DFT results

r²SCAN run on C3 Hg1 K1 N3 O3 (No. 62) finished: hull distance = 191 meV atom⁻¹, cohesive energy of the solid = 4.91 eV atom⁻¹, ρ = 3.38 g/cm3, E_form (SOC) = -0.629 eV atom⁻¹